BaCaNi (P2_1/m) was studied in HISS, where its volume of the unit cell (Z = 2) equals 216.2 Å³.
Within PET-OMat-S (machine-learned potential), TiNbO4 (I-4m2) is found to have a volume of the conventional unit cell (12 atoms) of 154.3 Å³ and a volume per atom of 12.86 Å³.
Within HISS, Ru2ZrN (Cmmm) is found to have a unit cell volume of 109.3 Å³ and a number of formula units Z of 2.
lead thiosilicate (P2_1/m) was studied in MS-B86bl, where its conventional cell volume equals 373.0 Å³ and its number of formula units Z equals 2.
Ti3C2Si (P63/mmc) was studied in DFT (PBEsol), where its unit cell volume equals 141.1 Å³ and its number of atoms in the cell equals 12.
Cu4OI2 (C2) was studied in r²SCAN+rVV10, where its unit-cell volume (154 atoms) equals 3202 Å³ and its volume per atom equals 20.79 Å³.
Within DFT (PBEsol), K2MnCl4Br2 (I4/mmm) is found to have a unit cell volume of 469.1 Å³ and a number of formula units Z of 2.
Within rev-vdW-DF2, NaAl2As2 (R-3m) is found to have a unit cell volume (hexagonal axes) of 335.8 Å³ and a number of formula units Z of 3.
body-centered cubic platinum was studied in GFN1-xTB (tight binding), where its volume of the unit cell (2 atoms) equals 34.34 Å³.
Within SevenNet-0+D3(BJ) (machine-learned potential), AlB3N4 (Pmm2) is found to have a unit-cell volume (Z = 1) of 82.44 Å³.
La2CeNiPt2Sn3 (Amm2) was studied in r2SCAN meta-GGA, where its unit cell volume (18 atoms) equals 416.5 Å³.
HfZr4S10 (R-3m) was studied in DFT (PBEsol) (remark: doubtful: it relaxed to a cell whose proportions differ from the given one's by over 8%), where its cell volume (hexagonal axes) equals 878.7 Å³ and its number of atoms in the cell equals 45.
omega-titanium was studied in HSE06 hybrid DFT, where its unit cell volume (3 atoms) equals 50.77 Å³ and its volume per atom equals 16.92 Å³.
Within r2SCAN meta-GGA, TcFe5 (P4/mmm) is found to have a volume of the conventional unit cell of 72.60 Å³, a number of atoms in the cell of 6 and a volume per atom of 12.10 Å³.
CuSn(NH3)2(OH)6 (P-1) was studied in r²SCAN+rVV10, where its cell volume V equals 166.1 Å³ and its number of atoms in the cell equals 22.
Bi4Sb4S6TeSe5 (Pm) was studied in PET-OMat-S+D3(BJ) (machine-learned potential), where its cell volume equals 530.6 Å³ and its number of formula units Z equals 1.